formula & space group & functional & result \\
\hline
ordered Hf$_{1.5}$Zr$_{0.5}$Cu & #99 & r²SCAN & E$_f$ -0.15 eV atom⁻¹ \\
Ag2ZnSiSe4 & I-4 & Meep, on r2SCAN with the gap of HSE06 & wire-grid polarisation extinction ratio for 248 nm light 41.4 dB; transmission of the wire grid at 248 nm 41 % \\